DFT results

| formula | space group | system | theory | remark | result |
|---|---|---|---|---|---|
| Ni<sub>3</sub>Pt<sub>13</sub> | Amm2, No. 38 | (100) facet | DFT-r2SCAN | - | surface formation energy 2.01 J/m2 |
| Na6HF5 | C2/m | - | r2SCAN + SOC | - | valence-band spin-splitting energy 0.00 meV; coefficient α of the SOC-induced valence-band spin splitting 0.00 eV Å; spin-orbit-induced spin splitting in the conduction band 0.00 meV; conduction band spin splitting parameter α<sub>c</sub> 0.00 eV Å |
| LaZrNO2 | I212121 | - | MACE-MPA-0+D3(BJ) (machine-learned potential) | - | energy difference ΔE with respect to the Pmma phase -157.5 meV atom⁻¹ |
| Ag<sub>10</sub>Si<sub>4</sub>O<sub>13</sub> | P-1, No. 2 | - | r2SCAN shifted to the HSE06 gap | - | real part of the refractive index at 589 nm with the electric field 26° off the b axis 2.19; RI at 589 nm (23° from the c axis) 2.22; index of refraction at 46° to the a-axis for a wavelength of 589 nm 2.23 |
| Sc<sub>2</sub>MoO<sub>6</sub> | I-42m, No. 121 | - | RPA@r2SCAN | doubtful: it includes the strain energy of another functional's geometry | E<sub>form</sub> -2.94 eV atom⁻¹ |
| CaHOI | P63mc | at 1.5 GPa | DFT-r2SCAN | - | ε(0) 7.4 |
| monoclinic NiP2 | C2/c | at 300 K | DFT-r2SCAN | - | median velocity of phonons carrying heat along the best-conducting direction 3.5 km/s; median phonon lifetime (heat-carrying modes, κ<sub>max</sub> direction) 20 ps |
| Nb2PtAu2 | Immm | - | DFT-r2SCAN | - | volume 16.9 Å³ per atom |
| Na<sub>2</sub>PdC<sub>2</sub> | P-3m1, No. 164 | - | DFT-r2SCAN | - | ν of the strongest IR band 324 cm⁻¹; infrared intensity I<sub>IR</sub> of the strongest IR-active phonon 288 km/mol; total IR intensity 643 km/mol; max. polar LO freq. 525 cm⁻¹ |
| ZrFe<sub>4</sub>Si<sub>2</sub> | Pnnm, No. 58 | (110) facet | DFT-r2SCAN | - | surface formation energy 2.10 J/m2 |
| C<sub>10</sub>H<sub>4</sub>Cl<sub>8</sub>N<sub>2</sub>Zn | P4<sub>2</sub>nm, No. 102 | - | DFT-HSE06 | - | computed minimum direct band gap 4.41 eV; computed band gap in the presence of spin-orbit coupling 4.38 eV |
| Ca<sub>2</sub>RhAl<sub>3</sub> | R-3m, No. 166 | - | AM05 | - | DOS within ~0.4 eV of E<sub>F</sub> 0.517 states/eV per atom |